Simulation summary

trigonal cadmium hydroxide in P-3m1, trigonal | r2SCAN+D3 | ρ_calc: 4.99 g/cc | formation energy with respect to competing phases: -23 meV atom⁻¹; vs measured: density = 4.79 g/cm³ (hexagonal)